Simulation summary

PBEsol+D3(BJ) run on rhombohedral Ga₅In₂As₅Sb₂ (space group R3m) (remark: doubtful: it includes the strain energy of another functional's geometry) finished: ΔH_f = -0.2 eV per atom
r2SCAN run on trigonal CuIr₂Ti₃ (space group P-3m1) finished: ΔH_f = -0.7 eV per atom
r2SCAN run on orthorhombic SnZn₅Ag₄ (space group Immm) finished: ΔH_f = 0.0 eV per atom
HSE06 run on hexagonal GaPtTiLi (space group P6₃mc) finished: ΔH_f = -0.7 eV per atom